[PET-OMat-S (machine-learned potential)] Ge1 In1 N2 Ta4 (P-6m2): ΔEf = -0.5 eV per atom
[r2SCAN] Ga1 N2 S1 Ti4 (P-6m2): N 2p electron count per atom (filled states) = 4.1, occupied N 2p band center relative to the Fermi level = -5.70 eV, S 3p electron count per atom (filled states) = 4.6, occupied S 3p band center relative to the Fermi level = -5.67 eV